Calculations on Hf$_2$Zr$_3$Ga$_3$ (space group P6$_3$/mcm, no. 193) with r2SCAN yield a density of states at the Fermi level with spin-orbit coupling of 0.76 per eV per atom. With r2SCAN, we obtain for ScHfZr$_4$Ge$_4$ (space group P4/m, no. 83) a density of states at the Fermi level with spin-orbit coupling of 0.64 per eV per atom. Calculations on Sc$_5$SbS$_4$ (space group Immm, no. 71) with r2SCAN yield a density of states at the Fermi level with spin-orbit coupling of 0.50 per eV per atom. Calculations on TiTaNbW (space group F$\bar{4}$3m, no. 216) with r2SCAN yield a density of states at the Fermi level with spin-orbit coupling of 1.12 per eV per atom and a cohesive energy with SOC of 6.53 eV/atom. Calculations on Ba5S4I (space group C2/m) with r2SCAN+rVV10 yield a density of states at the Fermi level with spin-orbit coupling of 0.26 per eV per atom. Calculations on Ag$_5$Te$_4$ (space group P$\bar{1}$, no. 2) with r2SCAN yield a density of states at the Fermi level with spin-orbit coupling of 0.31 per eV per atom. Calculations on Ti$_6$PdBi$_2$ (space group P$\bar{6}$2m, no. 189) with r2SCAN yield a density of states at the Fermi level with spin-orbit coupling of 0.65 per eV per atom. With r2SCAN, we obtain for Na3Mn2ThSe6 (space group C2/m) a density of states at the Fermi level with spin-orbit coupling of 0.32 per eV per atom.